DFT results

- α-quartz silicon dioxide (P3221, #154), Al_Si–Li_i complex: PBE0 (remark: some electrons of Al_Si–Li_i(-2) may be the host's own; the host may rearrange around Li_i(-1)) binding energy ((Al_Si-Li_i)^{2-} formed from Al_Si^{-} + Li_i^{-}, isolated defects minus complex) -0.48 eV
- monoclinic zirconium oxide, Si_Zr–Y_Zr complex: PBE0 (remark: some electrons of Si_Zr–Y_Zr(-3) may be the host's own; some electrons of Si_Zr(-2) may be the host's own) binding energy ((Si_Zr-Y_Zr)^{3-} formed from Si_Zr^{2-} + Y_Zr^{-}, isolated defects minus complex) -0.13 eV
- monoclinic hafnium dioxide (P21/c, #14), Ti_Hf–Va_O complex: HSE binding energy ((Ti_Hf-Va_O)^{2+} formed from Ti_Hf^{0} + Va_O^{2+}, isolated defects minus complex) 0.51 eV, binding energy ((Ti_Hf-Va_O)^{+} formed from Ti_Hf^{0} + Va_O^{+}, isolated defects minus complex) 1.06 eV, binding energy ((Ti_Hf-Va_O)^{0} formed from Ti_Hf^{-} + Va_O^{+}, isolated defects minus complex) 0.63 eV, binding energy ((Ti_Hf-Va_O)^{-} formed from Ti_Hf^{-} + Va_O^{0}, isolated defects minus complex) 0.17 eV, binding energy ((Ti_Hf-Va_O)^{2-} formed from Ti_Hf^{2-} + Va_O^{0}, isolated defects minus complex) 0.28 eV
- HfZrO4 (Pc), Sc on Hf's site next to Sc on Hf's site, an ordered alloy: PBE0 binding energy ((Sc_Hf-Sc_Hf)^{0} formed from Sc_Hf^{0} + Sc_Hf^{0}, isolated defects minus complex) 1.08 eV, binding energy ((Sc_Hf-Sc_Hf)^{2-} formed from Sc_Hf^{-} + Sc_Hf^{-}, isolated defects minus complex) -0.15 eV